First-principles data

[r2SCAN+rVV10 with HSE06 band edges] InAlTe3 (Cc, monoclinic), Si_Al, under the most favorable growth conditions for the defect: defect formation energy at mid-gap = 0.97 eV
[r2SCAN+rVV10] claudetite I (As2O3): m*_DOS (electrons) = 3.0 m₀, effective density of states for electrons at T = 300 K = 1.3e+20 cm⁻³, energy difference between the first and second conduction bands = 0.15 eV, effective hole mass = 2.5 m₀, hole DOS effective mass = 2.3 m₀, effective density of states for holes at T = 300 K = 9e+19 cm⁻³